PBE+D3(BJ) predicts that WTi3S3Se5 (Pm) has a volume of the unit cell (Z = 1) of 236.4 Å³.

r2SCAN+rVV10 predicts that rhombohedral Tl₄MnSc₃Se₈ (R3̄m) has a cell volume (hexagonal axes, 48 atoms) of 1205 Å³.

HISS+SOC gives orthorhombic Cd₃Hg₂S₄Te (Imm2) a unit cell volume (20 atoms) of 535.6 Å³.

LDA gives Cd6SeTe5 (P3m1) a unit cell volume of 390.1 Å³ and a number of formula units Z of 1.

optB88-vdW predicts that Ra2LaBiO6 (R-3) has a cell volume (hexagonal axes, 30 atoms) of 534.3 Å³ and a volume per atom of 17.81 Å³.

r²SCAN gives tetragonal Ba₂SrAu₂ (P4/mbm) a volume of the conventional unit cell of 359.8 Å³, a number of atoms in the cell of 10 and a volume per atom of 35.98 Å³.

r²SCAN predicts that cubic bismuth ruthenate (Bi₂Ru₂O₇) (Fd3̄m) has a unit cell volume of 1091 Å³ and a number of atoms in the cell of 88.

GGA-PBE predicts that orthorhombic EuAu₂ (Imma) has a volume of the conventional unit cell of 288.8 Å³ and a number of formula units Z of 4.

MACE-MPA-0 (machine-learned potential) gives tetragonal WHfS₄ (I4̄) a unit cell volume of 312.1 Å³ and a number of atoms in the cell of 12.

HSE06 gives orthorhombic Li₃Cu (Pmm2) a volume of the unit cell of 62.17 Å³, a number of formula units Z of 1 and a volume per atom of 15.54 Å³.

rev-vdW-DF2 gives CAl4Cl6O (R3m) a volume of the unit cell (hexagonal axes, Z = 3) of 929.9 Å³.

rigid-ion Morse (force field) predicts that orthorhombic Sr₄SiGeO₈ (F222) has a cell volume (56 atoms) of 904.7 Å³.

r²SCAN predicts that cubic aluminum nitride (AlN) (Fm3̄m) has a unit cell volume (Z = 4) of 65.63 Å³.

r²SCAN gives rhombohedral CsRb₂LaF₆ (R3) a volume of the unit cell (hexagonal axes) of 704.7 Å³ and a number of formula units Z of 3.

PBE+D3(BJ) gives In2GaSb2As (Imm2) a volume of the unit cell of 371.8 Å³, a number of formula units Z of 2 and a volume per atom of 30.98 Å³.

r²SCAN gives trigonal MnFe (P3̄m1) a volume of the unit cell (Z = 3) of 61.40 Å³ and a volume per atom of 10.23 Å³.

GGA-PBEsol predicts that orthorhombic In₂NP (Pmc2₁) has a cell volume of 159.5 Å³ and a number of atoms in the cell of 8.

r2SCAN+D3(BJ) predicts that monoclinic Ag₃AlGa₂O₆ (C2/m) has a conventional cell volume of 276.3 Å³ and a number of formula units Z of 2.

r²SCAN predicts that PtAg15 (P-6m2) has a unit-cell volume of 274.2 Å³ and a number of formula units Z of 1.

SevenNet-0 (machine-learned potential) gives monoclinic Zr₂FeSi₂ (C2/m) a cell volume (20 atoms) of 324.0 Å³.

r2SCAN+rVV10 gives monoclinic (O₂)SnF₅ (C2) a unit-cell volume (Z = 2) of 216.2 Å³.

r²SCAN predicts that PtSn2 (Pnnm) has a volume of the conventional unit cell (Z = 2) of 140.0 Å³.

GGA-PBEsol gives α-strontium a volume of the unit cell of 208.0 Å³ and a number of atoms in the cell of 4.

r²SCAN gives orthorhombic Nd₂EuVSe₆ (P2₁2₁2) a unit cell volume (Z = 4) of 995.6 Å³.